Nb; r²SCAN; B0: 176 GPa [experiment: bulk modulus 169 GPa (bcc)]